r2SCAN gives orthorhombic GaZn2Sc2 (Cmmm, No. 65) (remark: metallic, and in good metals electrons carry most of the heat) a K/G of 1.70, a longitudinal sound velocity v_L of 5.26 km s⁻¹, a shear-wave speed c_s of 3.02 km s⁻¹, a mean sound speed of 3.36 km s⁻¹, a Θ_D of 384 K and a minimal lattice thermal conductivity (k_min) of 0.93 W/m·K.
r2SCAN predicts that SrRhIrAs2 (I-4m2) (remark: metallic, and in good metals electrons carry most of the heat) has a K/G of 2.70, a longitudinal sound velocity v_L of 3.98 km s⁻¹, a shear-wave speed c_s of 1.98 km s⁻¹, a mean sound speed of 2.22 km s⁻¹, a Θ_D of 243 K and a minimal lattice thermal conductivity (k_min) of 0.60 W/m·K.
r2SCAN predicts that monoclinic CoCaN3 (C2/m, No. 12) has a K/G of 2.82, a longitudinal sound velocity v_L of 5.31 km s⁻¹, a shear-wave speed c_s of 2.61 km s⁻¹, a mean sound speed of 2.93 km s⁻¹, a Θ_D of 355 K and a minimal lattice thermal conductivity (k_min) of 0.97 W/m·K.
r2SCAN gives orthorhombic Hf3SiN (Cmcm, No. 63) (remark: metallic, and in good metals electrons carry most of the heat) a K/G of 1.68, a longitudinal sound velocity v_L of 5.24 km s⁻¹, a shear-wave speed c_s of 3.02 km s⁻¹, a mean sound speed of 3.35 km s⁻¹, a Θ_D of 398 K and a minimal lattice thermal conductivity (k_min) of 1.0 W/m·K.
r2SCAN predicts that Co4AsP3 (Pm) (remark: metallic, and in good metals electrons carry most of the heat) has a K/G of 1.75, a longitudinal sound velocity v_L of 6.82 km s⁻¹, a shear-wave speed c_s of 3.89 km s⁻¹, a mean sound speed of 4.32 km s⁻¹, a Θ_D of 565 K and a minimal lattice thermal conductivity (k_min) of 1.6 W/m·K.
r2SCAN+rVV10 predicts that triclinic C29H29NO8S2 (P1, No. 1) has a K/G of 3.49, a longitudinal sound velocity v_L of 3.41 km s⁻¹, a shear-wave speed c_s of 1.55 km s⁻¹, a mean sound speed of 1.75 km s⁻¹, a Θ_D of 244 K and a minimal lattice thermal conductivity (k_min) of 0.79 W/m·K.
r2SCAN predicts that tetragonal Zn3Ir4Ti (I4/mmm, No. 139) (remark: metallic, and in good metals electrons carry most of the heat) has a K/G of 2.25, a longitudinal sound velocity v_L of 5.01 km s⁻¹, a shear-wave speed c_s of 2.65 km s⁻¹, a mean sound speed of 2.96 km s⁻¹, a Θ_D of 367 K and a minimal lattice thermal conductivity (k_min) of 1.0 W/m·K.
r2SCAN gives tetragonal PtMn2Ge (P4/mmm, No. 123) (remark: metallic, and in good metals electrons carry most of the heat) a K/G of 2.31, a longitudinal sound velocity v_L of 4.41 km s⁻¹, a shear-wave speed c_s of 2.31 km s⁻¹, a mean sound speed of 2.58 km s⁻¹, a Θ_D of 313 K and a minimal lattice thermal conductivity (k_min) of 0.83 W/m·K.
r2SCAN gives rhombohedral BiAgSr3O6 (R-3c, No. 167) a K/G of 2.22, a longitudinal sound velocity v_L of 4.71 km s⁻¹, a shear-wave speed c_s of 2.50 km s⁻¹, a mean sound speed of 2.80 km s⁻¹, a Θ_D of 334 K and a minimal lattice thermal conductivity (k_min) of 0.87 W/m·K.
r2SCAN predicts that triclinic ordered Ba0.75Sr0.25Si2O2N2 (P1, No. 1) has a K/G of 1.71, a longitudinal sound velocity v_L of 6.00 km s⁻¹, a shear-wave speed c_s of 3.44 km s⁻¹, a mean sound speed of 3.82 km s⁻¹, a Θ_D of 477 K and a minimal lattice thermal conductivity (k_min) of 1.3 W/m·K.
r2SCAN gives orthorhombic Cu4Gd3Ge4 (Immm, No. 71) (remark: metallic, and in good metals electrons carry most of the heat) a K/G of 1.49, a longitudinal sound velocity v_L of 4.77 km s⁻¹, a shear-wave speed c_s of 2.84 km s⁻¹, a mean sound speed of 3.15 km s⁻¹, a Θ_D of 358 K and a minimal lattice thermal conductivity (k_min) of 0.85 W/m·K.
r2SCAN gives BaIr4Se8 (C2/m) a K/G of 1.96, a longitudinal sound velocity v_L of 4.24 km s⁻¹, a shear-wave speed c_s of 2.34 km s⁻¹, a mean sound speed of 2.60 km s⁻¹, a Θ_D of 279 K and a minimal lattice thermal conductivity (k_min) of 0.64 W/m·K.
r2SCAN gives orthorhombic In5Cu2Ba (Immm, No. 71) (remark: metallic, and in good metals electrons carry most of the heat) a K/G of 1.76, a longitudinal sound velocity v_L of 3.62 km s⁻¹, a shear-wave speed c_s of 2.06 km s⁻¹, a mean sound speed of 2.29 km s⁻¹, a Θ_D of 237 K and a minimal lattice thermal conductivity (k_min) of 0.52 W/m·K.
r2SCAN gives CrAl4 (I4/m) (remark: metallic, and in good metals electrons carry most of the heat) a K/G of 1.86, a longitudinal sound velocity v_L of 6.71 km s⁻¹, a shear-wave speed c_s of 3.76 km s⁻¹, a mean sound speed of 4.18 km s⁻¹, a Θ_D of 504 K and a minimal lattice thermal conductivity (k_min) of 1.3 W/m·K.
r2SCAN+rVV10 gives monoclinic MgBr2·9H2O (C2/c, No. 15) a K/G of 2.44, a longitudinal sound velocity v_L of 3.77 km s⁻¹, a shear-wave speed c_s of 1.94 km s⁻¹, a mean sound speed of 2.17 km s⁻¹, a Θ_D of 303 K and a minimal lattice thermal conductivity (k_min) of 0.94 W/m·K.
r2SCAN+rVV10 gives monoclinic C11H7N5 (Cc, No. 9) a K/G of 3.02, a longitudinal sound velocity v_L of 3.61 km s⁻¹, a shear-wave speed c_s of 1.73 km s⁻¹, a mean sound speed of 1.95 km s⁻¹, a Θ_D of 269 K and a minimal lattice thermal conductivity (k_min) of 0.85 W/m·K.
r2SCAN gives orthorhombic Zn9Ru2Ca3 (Immm, No. 71) (remark: metallic, and in good metals electrons carry most of the heat) a K/G of 2.09, a longitudinal sound velocity v_L of 4.22 km s⁻¹, a shear-wave speed c_s of 2.28 km s⁻¹, a mean sound speed of 2.55 km s⁻¹, a Θ_D of 290 K and a minimal lattice thermal conductivity (k_min) of 0.71 W/m·K.
r2SCAN+rVV10 gives trigonal C7H3N2NaO6 (P3_121, No. 152) a K/G of 1.81, a longitudinal sound velocity v_L of 4.73 km s⁻¹, a shear-wave speed c_s of 2.66 km s⁻¹, a mean sound speed of 2.96 km s⁻¹, a Θ_D of 399 K and a minimal lattice thermal conductivity (k_min) of 1.1 W/m·K.
r2SCAN+U gives monoclinic MnBa2O3 (C2/c, No. 15) a K/G of 2.10, a longitudinal sound velocity v_L of 4.58 km s⁻¹, a shear-wave speed c_s of 2.48 km s⁻¹, a mean sound speed of 2.76 km s⁻¹, a Θ_D of 315 K and a minimal lattice thermal conductivity (k_min) of 0.78 W/m·K.
r2SCAN predicts that orthorhombic GaInZrMg (Pmmm, No. 47) (remark: metallic, and in good metals electrons carry most of the heat) has a K/G of 1.47, a longitudinal sound velocity v_L of 5.07 km s⁻¹, a shear-wave speed c_s of 3.03 km s⁻¹, a mean sound speed of 3.35 km s⁻¹, a Θ_D of 370 K and a minimal lattice thermal conductivity (k_min) of 0.85 W/m·K.
r2SCAN predicts that tetragonal Cu3Pt4Si (I4/mmm, No. 139) (remark: metallic, and in good metals electrons carry most of the heat) has a K/G of 3.26, a longitudinal sound velocity v_L of 4.49 km s⁻¹, a shear-wave speed c_s of 2.09 km s⁻¹, a mean sound speed of 2.36 km s⁻¹, a Θ_D of 295 K and a minimal lattice thermal conductivity (k_min) of 0.85 W/m·K.
r2SCAN+rVV10 predicts that rhombohedral SiP (R-3m, No. 166) has a K/G of 1.30, a longitudinal sound velocity v_L of 6.03 km s⁻¹, a shear-wave speed c_s of 3.71 km s⁻¹, a mean sound speed of 4.09 km s⁻¹, a Θ_D of 445 K and a minimal lattice thermal conductivity (k_min) of 1.0 W/m·K.
r2SCAN gives tetragonal Mn2ThGe2 (I4/mmm, No. 139) (remark: metallic, and in good metals electrons carry most of the heat) a K/G of 1.53, a longitudinal sound velocity v_L of 4.62 km s⁻¹, a shear-wave speed c_s of 2.73 km s⁻¹, a mean sound speed of 3.02 km s⁻¹, a Θ_D of 338 K and a minimal lattice thermal conductivity (k_min) of 0.79 W/m·K.
r2SCAN predicts that hexagonal Pd6ScSi4 (P-6m2, No. 187) (remark: metallic, and in good metals electrons carry most of the heat) has a K/G of 3.18, a longitudinal sound velocity v_L of 5.58 km s⁻¹, a shear-wave speed c_s of 2.62 km s⁻¹, a mean sound speed of 2.95 km s⁻¹, a Θ_D of 357 K and a minimal lattice thermal conductivity (k_min) of 0.99 W/m·K.